At the PBEsol level, Sr2PtAgN [P4/mmm] shows a Hill-averaged Poisson ratio of 0.281, a v_L (polycrystal) of 3.998 km/s, a transverse wave speed c_T in a polycrystalline solid of 2.205 km/s and a Debye temperature from elastic constants of 261.5 K.